Simulation summary

| Compound | Symmetry | Functional | Result |
|---|---|---|---|
| Ag10LaZn2 | C2/m, no. 12 | r²SCAN | cell volume 480.0 Å³; number of atoms in the cell 26 |
| AuCoS2 | R-3m, no. 166 | PBEsol | cell volume (hexagonal axes) 196.8 Å³; number of formula units Z 3; volume per atom 16.40 Å³ |
| CSiV3 | Cmcm, no. 63 | r²SCAN | unit cell volume (Z = 4) 229.0 Å³ |
| Cr2MgO4 | Fd-3m, no. 227 | PET-OMATPES (a learned potential that was trained on r2SCAN), at its own relaxed structure and not DFT's | cell volume V 583.0 Å³; number of formula units Z 8 |
| delta-NW | P-6m2, no. 187 | r²SCAN | cell volume V 20.37 Å³; number of atoms in the cell 2 |
| Ca2Co3Pt | R-3m, no. 166 | MACE-MPA-0 (machine-learned potential) | cell volume V (hexagonal axes) 297.5 Å³; number of atoms in the cell 18 |
| ordered Hf0.25Ti0.75O2 | C2/m, no. 12 | PBEsol | cell volume V (24 atoms) 260.0 Å³; volume per atom 10.83 Å³ |
| Al2CNOSc | P3m1, no. 156 | rev-vdW-DF2 | unit cell volume 69.42 Å³; number of atoms in the cell 6; volume per atom 11.57 Å³ |
| AsKSn | P6_3mc, no. 186 | PBE | unit cell volume 195.8 Å³; number of atoms in the cell 6 |
| HfN4Sc2Ta | P2/m, no. 10 | r²SCAN | unit-cell volume (Z = 1) 89.04 Å³; volume per atom 11.13 Å³ |
| AlGaP2 | R3m, no. 160 | PET-MAD-S 1.6 (machine-learned potential) | cell volume V (hexagonal axes) 244.6 Å³; number of formula units Z 3 |
| SnPtS3Se | Pm | rev-vdW-DF2 | unit cell volume 128.8 Å³; number of formula units Z 1 |